DFT results

We ran PBEsol+DMFT on HfZrCoNi in Amm2 and found that its long-time d-shell moment in the paramagnet (maximum over sites) is 0.112 μB, its largest instantaneous d-shell magnetic moment is 1.429 μB and its mass enhancement factor is 1.120.

When a Pb dopant on an In site in Cu6InO8 in No. 225 (1 in 4) is calculated with PBEsol+DMFT, the long-time d-shell moment in the paramagnet (maximum over sites) is 0.660 μB and the largest instantaneous d-shell magnetic moment is 0.914 μB.

When Be5Fe in No. 216 (+3% uniaxial strain along [001]) is calculated with PBEsol+DMFT, the long-time d-shell moment in the paramagnet (maximum over sites) is 0.859 μB, the largest instantaneous d-shell magnetic moment is 1.779 μB and the mass enhancement factor is 1.877.

When ZrTaFe3Co in No. 160 is calculated with PBEsol+DMFT, the long-time d-shell moment in the paramagnet (maximum over sites) is 0.664 μB, the largest instantaneous d-shell magnetic moment is 1.913 μB and the mass enhancement factor is 1.780.